Calculated properties

When MgLa$_{2}$IrRh$_{2}$Ga$_{4}$ (I2$_{1}$2$_{1}$2$_{1}$) is calculated with PBEsol, the unit cell volume (Z = 4) is 765.6 Å³.
We ran r2SCAN on BaHfAs$_{2}$ (R$\bar{3}$m) and found that its volume of the conventional unit cell (hexagonal axes) is 319.4 Å³ and its number of atoms in the cell is 12.
We ran vdW-DF-C09 on MoSeTe (Pm) and found that its unit cell volume is 275.5 Å³ and its number of formula units Z is 4.
When Mg$_{4}$Ag$_{2}$Au$_{4}$InHg (P2/m) is calculated with HSE06, the unit cell volume is 221.7 Å³ and the number of formula units Z is 1.
We ran rev-vdW-DF2 on Hf (Im-3m) and found that its conventional cell volume is 43.88 Å³ and its number of atoms in the cell is 2.
We ran MACE-MPA-0+D3(BJ) (machine-learned potential) on Cd$_{2}$Hg$_{4}$Se$_{3}$S$_{3}$ (P1) and found that its volume of the conventional unit cell (12 atoms) is 330.7 Å³ and its volume per atom is 27.56 Å³.
We ran r2SCAN+rVV10 on Cs$_{3}$Nb$_{2}$Se$_{11}$ (P2$_{1}$/c) and found that its unit cell volume (64 atoms) is 2095 Å³.
We ran PET-MAD-S 1.6 (machine-learned potential) on MgGaBSe2STe (P1) and found that its volume of the conventional unit cell (7 atoms) is 168.4 Å³.
When Cs$_{4}$La$_{3}$NpS$_{8}$ (R$\bar{3}$m) is calculated with r2SCAN+rVV10, the conventional cell volume (hexagonal axes) is 1528 Å³ and the number of atoms in the cell is 48.
We ran PBE on Pr$_{2}$SiB$_{5}$ (Cmmm) and found that its unit cell volume is 429.1 Å³ and its number of formula units Z is 4.
When HfNb$_{3}$V$_{2}$N$_{6}$ (P3m1) is calculated with BEEF-vdW, the conventional cell volume is 123.2 Å³, the number of formula units Z is 1 and the volume per atom is 10.27 Å³.
When WC-type NbN is calculated with PET-OMAD-S (machine-learned potential), the unit-cell volume (2 atoms) is 21.33 Å³ and the volume per atom is 10.67 Å³.
We ran SevenNet-0 (machine-learned potential) on MgCd$_{2}$SeTe$_{2}$ (Immm) and found that its unit cell volume (12 atoms) is 318.9 Å³ and its volume per atom is 26.58 Å³.
When 1T-TaS$_{2}$ (P$\bar{3}$m1) is calculated with PBE+D3(BJ), the unit cell volume (3 atoms) is 55.43 Å³ and the volume per atom is 18.48 Å³.
We ran PBEsol on CaRuSn (P4/nmm) and found that its volume of the conventional unit cell is 138.7 Å³, its number of formula units Z is 2 and its volume per atom is 23.11 Å³.
When WC-type MoN (P$\bar{6}$m2) is calculated with HSE12s, the unit cell volume (2 atoms) is 19.50 Å³ and the volume per atom is 9.752 Å³.
When Zn16Zr15TiN32 (P3m1) is calculated with r2SCAN, the volume of the unit cell (64 atoms) is 779.5 Å³.
When HfTiNbTe$_{6}$ (Cm) is calculated with rVV10, the unit cell volume (18 atoms) is 535.1 Å³.
When CsTe$_{2}$O$_{6}$ (Fd$\bar{3}$m) is calculated with PBEsol, the volume of the conventional unit cell is 1143 Å³ and the number of formula units Z is 8.
When AgMnFeF6 (P321) is calculated with PBE+U, the unit-cell volume is 395.8 Å³ and the number of formula units Z is 3.
We ran PET-OMat-S (machine-learned potential) on AuInSSe (R3m) and found that its unit cell volume (hexagonal axes, 12 atoms) is 257.1 Å³ and its volume per atom is 21.42 Å³.
When Th (Fm$\bar{3}$m) is calculated with r2SCAN+SOC, the unit cell volume (4 atoms) is 129.2 Å³ and the volume per atom is 32.31 Å³.
When Ti3NbCN3 (R3m) is calculated with PET-MAD-S 1.6 (machine-learned potential), the unit cell volume (hexagonal axes) is 240.9 Å³ and the number of formula units Z is 3.
We ran PBEsol+D3(BJ) on Ca$_{2}$ZnAs$_{2}$ (I4/mmm) and found that its volume of the unit cell is 259.1 Å³, its number of formula units Z is 2 and its volume per atom is 25.91 Å³.